First-principles data

Q: What does PET-OMAD-S (machine-learned potential) give for zinc-blende AlAs (space group F-43m)?
A: The unit-cell volume (Z = 4) is 183.2 Å³ and the volume per atom is 22.90 Å³.

Q: What does r2SCAN give for AsP$_3$Sc$_2$Ti$_6$ (space group Amm2)?
A: The conventional cell volume is 383.4 Å³ and the number of formula units Z is 2.

Task: estimate the r2SCAN result for AgPbSc (space group P6$_3$/mmc).
Answer: unit-cell volume 132.2 Å³ and number of formula units Z 2

Task: estimate the r2SCAN result for CoHf$_2$N$_2$ (space group I4/mmm).
Answer: unit-cell volume (Z = 2) 115.7 Å³

Q: What does PBEsol give for LaAgMo$_2$O$_8$ (silver lanthanum double molybdate) (space group I-4)?
A: The unit cell volume (24 atoms) is 326.2 Å³.

Q: What does r2SCAN give for Mn$_2$NiSbZn (space group P-6m2)?
A: The conventional cell volume (Z = 1) is 81.00 Å³.

Task: estimate the PBE result for BiN$_3$Sc$_2$ (space group Immm).
Answer: unit cell volume 161.0 Å³, number of formula units Z 2 and volume per atom 13.42 Å³

Task: estimate the r2SCAN result for LaPt4Hg (space group F-43m).
Answer: volume of the unit cell 454.3 Å³, number of atoms in the cell 24 and volume per atom 18.93 Å³

Q: What does HSE06 give for RbAlO$_2$ (rubidium aluminate) (space group I-42d)?
A: The conventional cell volume is 248.9 Å³ and the number of formula units Z is 4.

Q: What does MACE-MPA-0 (machine-learned potential) give for antiperovskite La3AlN (space group Pm-3m)?
A: The unit cell volume (Z = 1) is 129.5 Å³ and the volume per atom is 25.90 Å³.

Q: What does r2SCAN give for InNb$_4$Ta (space group C2/m)?
A: The cell volume is 223.9 Å³, the number of formula units Z is 2 and the volume per atom is 18.66 Å³.

Q: What does PBE+D3(BJ) give for Mo$_3$Se$_2$Te$_6$W (space group Pm)?
A: The unit-cell volume (12 atoms) is 279.7 Å³.

Task: estimate the r2SCAN result for simple hexagonal germanium.
Answer: volume of the conventional unit cell 18.68 Å³ and number of atoms in the cell 1

Q: What does r2SCAN give for BIrOs$_5$Zr$_2$ (space group I4mm)?
A: The volume of the unit cell (18 atoms) is 263.7 Å³.

Task: estimate the PET-OMat-S (machine-learned potential) result for Ti2As (space group Pnma).
Answer: unit cell volume (12 atoms) 193.3 Å³ and volume per atom 16.11 Å³

Task: estimate the MACE-MPA-0 (machine-learned potential) result for CaIn$_5$O$_8$ (space group F-43m).
Answer: unit cell volume (56 atoms) 829.8 Å³ and volume per atom 14.82 Å³

Q: What does r²SCAN+rVV10 give for RbS$_4$Sb$_2$ (space group P-1)?
A: The unit-cell volume is 377.0 Å³ and the number of atoms in the cell is 14.

Q: What does PET-MAD-S 1.6+D3(BJ) (machine-learned potential) give for BiSbTe$_3$ (space group P2$_1$/m)?
A: The volume of the unit cell is 340.6 Å³, the number of formula units Z is 2 and the volume per atom is 34.06 Å³.

Q: What does PBE give for Ru$_2$TaTi (space group P4/mmm)?
A: The cell volume V is 61.34 Å³ and the number of formula units Z is 1.

Task: estimate the PBEsol result for Cu$_2$Hf$_5$Mo (space group I4/mmm).
Answer: unit cell volume (16 atoms) 286.3 Å³

Q: What does MACE-MPA-0 (machine-learned potential) give for LiMgPt4 (space group P-6)?
A: The cell volume (Z = 1) is 91.15 Å³.

Task: estimate the PET-MAD-S 1.6 (machine-learned potential) result for Ta (space group Im-3m).
Answer: unit cell volume (2 atoms) 36.25 Å³

Task: estimate the PBEsol result for Co$_3$PdSi$_4$ (space group R3).
Answer: volume of the unit cell (hexagonal axes) 272.8 Å³ and number of formula units Z 3

Q: What does r2SCAN give for calcium ferrite-type CaAl$_2$O$_4$?
A: The volume of the conventional unit cell is 263.2 Å³ and the number of atoms in the cell is 28.

Q: What does PBEsol give for Ag$_2$F$_6$Pd (space group P-31m)?
A: The cell volume is 125.8 Å³ and the number of formula units Z is 1.

Task: estimate the PBEsol result for CuNiSc$_2$V$_2$ (space group P4/mmm).
Answer: volume of the conventional unit cell (Z = 1) 90.22 Å³

Q: What does MACE-MPA-0 (machine-learned potential) give for Cu$_4$S$_4$Ti (space group I-42m)?
A: The volume of the conventional unit cell is 315.9 Å³, the number of atoms in the cell is 18 and the volume per atom is 17.55 Å³.

Q: What does r²SCAN+rVV10 give for Se$_4$WZr (space group P3m1)?
A: The volume of the unit cell (6 atoms) is 139.2 Å³.

Task: estimate the PBE result for MgTa11Si8 (space group P4/m).
Answer: unit-cell volume 317.9 Å³ and number of atoms in the cell 20

Q: What does r2SCAN give for AsGePZn (space group Cc)?
A: The conventional cell volume is 338.6 Å³ and the number of atoms in the cell is 16.

Q: What does HSE06 give for Na2LaInSe4 (space group P2/m, No. 10)?
A: The cell volume (Z = 1) is 211.3 Å³.

Q: What does PET-OMat-S (machine-learned potential) give for N$_3$NbTa$_2$ (space group Pmm2)?
A: The cell volume (Z = 2) is 139.7 Å³ and the volume per atom is 11.64 Å³.